DFT results

r2SCAN+rVV10 and r2SCAN predicts that C$_6$H$_5$O$_3$PSn (Cc) has an elastic tensor component C$_{46}$ of -6.0 GPa.
r2SCAN+rVV10 predicts that C$_9$H$_8$Cl$_3$NO$_2$ (P$\bar{1}$) has an elastic tensor component C$_{44}$ of 4.2 GPa, an elastic tensor component C$_{55}$ of 11.5 GPa, an elastic tensor component C$_{66}$ of 7.6 GPa, an elastic tensor component C$_{14}$ of -0.4 GPa, an elastic tensor component C$_{15}$ of 1.1 GPa and an elastic tensor component C$_{16}$ of 2.3 GPa.
r2SCAN meta-GGA gives Nb4CTe5 (C2/m) an elastic tensor component C$_{11}$ of 62.4 GPa, an elastic tensor component C$_{12}$ of 6.2 GPa, an elastic tensor component C$_{13}$ of 25.6 GPa, an elastic tensor component C$_{22}$ of 126 GPa, an elastic tensor component C$_{23}$ of 45.9 GPa and an elastic tensor component C$_{33}$ of 124 GPa.
r2SCAN meta-GGA gives Ti$_{10}$Ge$_3$Si$_3$ (P$\bar{6}$2m) an elastic tensor component C$_{11}$ of 287 GPa, an elastic tensor component C$_{12}$ of 116 GPa, an elastic tensor component C$_{13}$ of 53.1 GPa, an elastic tensor component C$_{33}$ of 279 GPa and an elastic tensor component C$_{44}$ of 93.9 GPa.